Computed values

## hexagonal Ge1 Hf2 Ru2 Si1 in P6̄m2, periodic 1/1 multilayer
HSE06 hybrid DFT results
density of states N(E) averaged over approximately EF ± 0.4 eV: 0.452 states/eV per atom

## cubic perovskite BaMoO₃ in Pm3̄m
r2SCAN meta-GGA results
density of states N(E) averaged over approximately EF ± 0.4 eV: 0.401 states/eV per atom

## trigonal Pt5 S1 Se4 Te5 in P3m1, +1% (0001) biaxial strain
TM results
density of states N(E) averaged over approximately EF ± 0.4 eV: 0.363 states/eV per atom

## monoclinic Ba1 Co1 Ge1 Sr1 in Pm, periodic 1/1 multilayer
DFT (PBEsol) results
density of states N(E) averaged over approximately EF ± 0.4 eV: 1.064 states/eV per atom